Crystal, Symmetry, Theory, Remark, Result
HfNH, R-3m, r2SCAN+rVV10, -, total magnetic moment 0.00 μB/formula unit
hexagonal BiFe2P, #187, DFT-PBE, doubtful; another spin order may be lower, total spin moment 2.15 μB per formula unit
trigonal HfMgSe3, #162, DFT-r2SCAN, -, magnetic moment 0.00 μB/formula unit
NaCrOS, I41md, DFT-r2SCAN, -, magnetic moment per formula unit 3.0 μB
RuCo5, P-62m, DFT-r2SCAN, another spin order may be lower, total spin moment 10.06 μB/formula unit
hexagonal AuC3Nb2Ta2, #194, DFT-r2SCAN, -, net magnetic moment per f.u. 0.00 μB
triclinic CuF8NaTl2, #2, DFT-r2SCAN, -, magnetic moment 0.00 μB/formula unit
KLa4Se5, C2/m, DFT-r2SCAN, -, magnetic moment 0.00 μB per formula unit
rhombohedral AlBe4NO4, #166, r2SCANh, -, net moment per formula unit 0.00 μB
cubic CoFeTaTi, #216, vdW-DF2, another spin order may be lower, magnetic moment 1.79 μB per formula unit
orthorhombic CaGe2O5, #60, DFT-r2SCAN, -, total spin moment per formula unit 0.00 μB
hexagonal EuRh6Si4, #187, DFT-r2SCAN, -, magnetic moment 6.76 μB/formula unit
In3CrO6, Ia-3, DFT-r2SCAN, -, net magnetic moment 0.00 μB per formula unit
orthorhombic RuY2, #62, DFT-r2SCAN, -, total magnetic moment per formula unit 0.00 μB
tetragonal KMn2S2, #139, PBEsol+SOC, doubtful: the result may owe much to the strain of another method's geometry; other calculations of this phase find no net moment, total magnetic moment 3.34 μB/formula unit
CsCl-type MnNi, -, DFT-r2SCAN, -, total spin moment per formula unit 4.81 μB
monoclinic Se3TeV2, #6, r2SCAN+rVV10, -, net moment per formula unit 2.5 μB
K4PbO3, P21, DFT-r2SCAN, -, net moment 0.00 μB/formula unit
hexagonal Ca3GaNa3P4, #186, DFT-r2SCAN, -, total magnetic moment 0.00 μB per formula unit
CdS4Yb2 thiospinel, -, revPBE+D3, in its own antiferromagnetic order, total magnetic moment 0.00 μB/formula unit
tetragonal B2C2Gd, #127, DFT-r2SCAN, -, total magnetic moment per formula unit 0.00 μB
orthorhombic Ni2Se8Ta11, #58, DFT-r2SCAN, -, net magnetisation 0.97 μB per formula unit
tetragonal BaBi2BrLi, #129, r2SCAN+rVV10, -, total magnetic moment 0.00 μB/formula unit
Mn2PdGe, P4/mmm, MS-B86bl, other calculations of this phase find no net moment, magnetic moment per formula unit 7.81 μB